When cubic ZrCoPtZn (space group #216) is calculated with r²SCAN, the volume of the unit cell (16 atoms) is 246.6 Å³ and the volume per atom is 15.41 Å³. When CoNiAsP (space group Pmm2) is calculated with LDA, the volume of the unit cell is 99.27 Å³ and the number of formula units Z is 2. We ran r2SCAN+rVV10 on monoclinic Tl2Cd3PoTe3 (space group #11) and found that its unit-cell volume is 623.5 Å³ and its number of atoms in the cell is 18. We ran PET-OMat-S (machine-learned potential) on tetragonal NbMo2 (space group #139) and found that its cell volume V is 99.34 Å³ and its number of formula units Z is 2. When orthorhombic Ba3ThS7 (space group #44) is calculated with r2SCAN+rVV10, the conventional cell volume (22 atoms) is 619.7 Å³. We ran PBE+D3(BJ) on S (space group P3121) (remark: doubtful) and found that its cell volume (3 atoms) is 70.00 Å³ and its volume per atom is 23.33 Å³. When monoclinic nickel trifluoride (NiF3) (space group #15) is calculated with r2SCAN+U, the conventional cell volume (16 atoms) is 170.7 Å³. We ran r²SCAN on orthorhombic BaNiZr2N4 (space group #63) and found that its cell volume V (Z = 4) is 435.5 Å³. When tetragonal Sr2TcO4 (space group #139) is calculated with GGA-PBEsol, the volume of the unit cell (Z = 2) is 188.0 Å³ and the volume per atom is 13.43 Å³. When triclinic Pb2CrI6 (space group #2) is calculated with r2SCAN+rVV10, the conventional cell volume is 354.6 Å³ and the number of atoms in the cell is 9. We ran r²SCAN on orthorhombic GdBiThO2 (space group #64) and found that its cell volume V is 826.8 Å³, its number of formula units Z is 8 and its volume per atom is 20.67 Å³. When chalcopyrite silver aluminum telluride is calculated with GGA-PBEsol, the unit cell volume is 477.9 Å³ and the number of formula units Z is 4. When hexagonal CsIF2 (space group #194) is calculated with HSE, the unit-cell volume is 272.5 Å³, the number of formula units Z is 2 and the volume per atom is 34.07 Å³. When cubic Na4I3Cl (space group #221) is calculated with PET-OMAD-S (machine-learned potential), the cell volume V is 244.8 Å³ and the number of atoms in the cell is 8. When hexagonal ScAuAl (space group #189) is calculated with HSE12s, the unit cell volume is 165.8 Å³ and the number of formula units Z is 3. We ran rVV10 on rhombohedral Bi2S2Te (space group #166) and found that its unit-cell volume (hexagonal axes) is 445.9 Å³, its number of formula units Z is 3 and its volume per atom is 29.73 Å³. When orthorhombic RbLi2P (space group #59) is calculated with LAK, the unit cell volume is 184.2 Å³, the number of formula units Z is 2 and the volume per atom is 23.03 Å³. When monoclinic La2PdPtAu (space group #11) is calculated with r²SCAN, the cell volume (Z = 2) is 241.4 Å³ and the volume per atom is 24.14 Å³. We ran GGA-PBEsol on orthorhombic CuGaSTe (space group #24) and found that its unit cell volume is 356.8 Å³ and its number of formula units Z is 4. We ran r²SCAN on tetragonal Ca2YP (space group #139) and found that its cell volume V (16 atoms) is 452.5 Å³. When byströmite (magnesium antimonate) is calculated with r2SCAN+rVV10, the volume of the unit cell (Z = 2) is 200.3 Å³. When monoclinic BaLa2F8 (space group #12) is calculated with r2SCAN+rVV10, the unit cell volume (22 atoms) is 346.1 Å³. When Sb2GaP2As (space group P3m1) is calculated with GGA-PBEsol, the cell volume V is 164.8 Å³ and the number of atoms in the cell is 6. When monoclinic niobium diarsenide (NbAs2) (space group #12) is calculated with MACE-MPA-0 (machine-learned potential), the volume of the conventional unit cell is 216.9 Å³, the number of atoms in the cell is 12 and the volume per atom is 18.08 Å³.